Crystal, Space group, Functional, N(EF) [per eV per atom]
Co4RhIr, F-43m, r²SCAN, 0.61
Rh₅PdPt₆, Immm, r²SCAN, 1.51